| Compound | Space group | Method | Result |
|---|---|---|---|
| Na2SrNpO4 | P2/m | DFT (r2SCAN) | m_e*[010] 2.5 m_e; electron effective mass m_e* at 3° from c 2.9 m_e; electron effective mass at 3° from the normal to the bc plane 7.5 m_e |
| hexagonal Cs6CaS4 | P63mc | r2SCAN+rVV10 | in-plane (ab) electron effective mass 0.60 m_e; electron effective mass along c 0.53 m_e |
| triclinic C12H11NO2S2 | P-1 | r2SCAN+rVV10 | effective mass of electrons at an angle of 11° to the crystallographic a axis 1.6 m_e; electron effective mass m_e* at 9° to [011] 6.8 m_e; electron effective mass at 23° from the normal to the ac plane 14 m_e |
| orthorhombic SrLaCuSeS2 | Cmcm | r2SCAN+rVV10 | electron effective mass m_e* along the a direction 0.46 m_e; electron effective mass along c 1.1 m_e; m_e*[010] 1.4 m_e |
| tetragonal MgCoGaO4 | P4122 | r2SCAN+U | in-plane (ab) electron effective mass 1.1 m_e; electron effective mass along c 22 m_e |
| monoclinic Sr3Sn2As4 | P21/c | r2SCAN+rVV10 | m_e* (⊥ bc) 0.35 m_e; electron effective mass along c 0.51 m_e; m_e*[010] 1.7 m_e |
| orthorhombic TlLaZnSe3 | Cmcm | r2SCAN+rVV10 | electron effective mass m_e* along the a direction 0.24 m_e; m_e*[010] 0.54 m_e; electron effective mass along c 0.72 m_e |
| monoclinic Cs2H2Po | C2/c | r2SCAN+rVV10 | m_e*[010] 0.61 m_e; effective mass of electrons at an angle of 7° to the crystallographic a axis 0.64 m_e; electron mass 7° off the ab-plane normal 0.71 m_e |
| trigonal AcScPuO6 | P-31c | DFT (r2SCAN) | in-plane (ab) electron effective mass 30 m_e; electron effective mass along c 26 m_e |
| monoclinic CrPSe2S2 | C2/m | r2SCAN+rVV10 | m_e*[010] 0.48 m_e; electron effective mass at 2° from the normal to the bc plane 0.73 m_e; electron effective mass m_e* at 2° from c 3.7 m_e |
| Bi2GeS4 | Pnma | r2SCAN+rVV10 | m_e*[010] 0.28 m_e; electron effective mass along c 0.30 m_e; electron effective mass m_e* along the a direction 0.59 m_e |
| monoclinic BaCuMgF7 | P21/c | DFT (r2SCAN) | electron effective mass m_e* along the a direction 21 m_e |
| tetragonal RbKMg2As2 | P4mm | r2SCAN+rVV10 | in-plane (ab) electron effective mass 0.17 m_e; electron effective mass along c 0.19 m_e |
| monoclinic (H3O)2LiTiF6 | C2/m | r2SCAN+U+rVV10 | electron effective mass m_e* at 9° to [10−1] 40 m_e; m_e*[010] 41 m_e |
| monoclinic nickel(III) phosphate (NiPO4) | P21/c | r2SCAN+U | electron effective mass at 11° from the normal to the bc plane 7.2 m_e; electron effective mass m_e* at 11° from c 8.7 m_e; m_e*[010] 20 m_e |
| monoclinic Mn(N2H5)Cl3·2H2O | P21/c | r2SCAN+U+rVV10 | m_e* (⊥ bc) 0.51 m_e; electron effective mass along c 0.62 m_e; m_e*[010] 0.82 m_e |
| C16H11NOS | Cc | r2SCAN+rVV10 | electron effective mass m_e* at 4° to [101] 2.9 m_e; electron effective mass m_e* at 15° to [10−1] 20 m_e; m_e*[010] 25 m_e |
| monoclinic NaLaFeWO6 | P21 | r2SCAN+U | electron effective mass along c 9.8 m_e; m_e*[010] 13 m_e; electron effective mass m_e* along the a direction 18 m_e |
| CdSb2Se4 | C2/m | r2SCAN+rVV10 | m_e*[010] 0.15 m_e; electron effective mass m_e* at 9° to [101] 0.27 m_e; electron effective mass m_e* at 24° to [10−1] 0.31 m_e |
| InVSe3 | P21/m | DFT (r2SCAN) | effective mass of electrons at an angle of 11° to the crystallographic a axis 0.31 m_e; m_e*[010] 0.55 m_e; electron mass 11° off the ab-plane normal 1.6 m_e |
| hexagonal RbMnZnH6 | P-6m2 | DFT (r2SCAN) | in-plane (ab) electron effective mass 1.3 m_e |
| V2IBr5 | P1 | r2SCAN+U+rVV10 | conduction-band effective mass at 3° to the b direction 23 m_e |
| orthorhombic RuAl2 | Fddd | DFT (r2SCAN) | electron effective mass along c 0.91 m_e; m_e*[010] 1.5 m_e; electron effective mass m_e* along the a direction 2.1 m_e |
| monoclinic SrHfBr6 | C2/m | r2SCAN+rVV10 | electron effective mass m_e* at 2° to [101] 0.87 m_e; m_e*[010] 1.4 m_e; electron effective mass m_e* at 4° to [10−1] 6.6 m_e |
| orthorhombic Rb2TaI2Br4 | Fmmm | r2SCAN+rVV10 | electron effective mass along c 0.70 m_e; electron effective mass m_e* along the a direction 0.91 m_e |
| monoclinic Ca2ScTaO6 | P21/m | DFT (r2SCAN) | m_e*[010] 0.81 m_e; electron effective mass along [10−1] 1.2 m_e; electron effective mass m_e* at 2° to [101] 2.1 m_e |
| rhombohedral SrCd3Cl8 | R-3m | r2SCAN+rVV10 | in-plane (ab) electron effective mass 0.39 m_e; electron effective mass along c 0.46 m_e |
| rhombohedral RaSrBr4 | R-3m | r2SCAN+rVV10 | in-plane (ab) electron effective mass 0.32 m_e; electron effective mass along c 0.33 m_e |
| orthorhombic CdSb2 | Pna21 | r2SCAN+rVV10 | electron effective mass along c 0.16 m_e; m_e*[010] 0.17 m_e; electron effective mass m_e* along the a direction 0.18 m_e |
| tetragonal Li2CdZrF8 | I-4 | DFT (r2SCAN) | in-plane (ab) electron effective mass 9.5 m_e; electron effective mass along c 6.3 m_e |
| orthorhombic NpI3Cl | Cmcm | r2SCAN+rVV10 | electron effective mass m_e* along the a direction 5.0 m_e |
| Ba3CoRu2O9 | P-3m1 | r2SCAN+U | in-plane (ab) electron effective mass 8.5 m_e |